1. Al5W(0001) slab [P6_322, #182], WAl2-terminated, with 3 Al beneath: r2SCAN vacuum work function 4.2 eV
2. YNi3Al9 [R32]: r2SCAN electrical resistivity along the a axis at 300 K 12 μΩ cm, ρ (I ∥ c) at 300 K 14 μΩ cm
3. AlGa3Sb4 [P-43m, #215], silicon-on-aluminum substitution (Si(Al)): HSE06 (remark: further charges may be stable) (+1/0) level relative to the valence band maximum 1.05 eV, (+1/0) level's depth below the conduction band minimum 0.01 eV
4. La7Sn [Fm-3m, #225]: r2SCAN ratio of absorption cross-section to particle volume for a small sphere suspended in water at wavelengths of 400 to 700 nm 17 μm²/μm³, ratio of absorption cross-section to particle volume for a small sphere suspended in water at wavelengths of 700 to 1350 nm 3.3 μm²/μm³
5. Co5PtPdNi3 [Amm2]: r2SCAN net magnetic moment μ 1.3 μB per atom
6. BCu2InSe4 [I-4, #82], tin-on-indium substitution (Sn(In)), in the growth that favours it most: r2SCAN with HSE06 band edges defect formation energy E^f for a mid-gap Fermi level 0.91 eV
7. As4K7Nb [Pmn2_1, #31]: r2SCAN+rVV10 shifted to the HSE06 gap refractive index n_a at 589 nm 3.60, b-axis refractive index at 589 nm 3.40, refractive index for 589 nm light polarised parallel to the c-axis 3.41
8. AcK2ScSe4 [P2/m, #10], on the lattice of K2AcYSe4: r2SCAN frequency of the lowest Γ-point optical mode (negative values denote imaginary frequencies) 55.46 cm-1, ⟨ε_∞⟩ 5.056, long-wavelength refractive index n_∞ averaged over polarisation directions 2.248